Simulation summary

Compound, Symmetry, Functional, Unit-cell volume [Å³], Number of formula units Z
Ba2MgO3, #15, r²SCAN, 849.1, 8